Ti3RhZn2 (P4mm) | PET-OMat-S (machine-learned potential) (remark: without LO-TO splitting) | highest Γ-point phonon frequency: 276 cm⁻¹
KIO4 (I41/a) | DFT (r2SCAN) (remark: without LO-TO splitting) | highest Γ-point phonon frequency: 859 cm⁻¹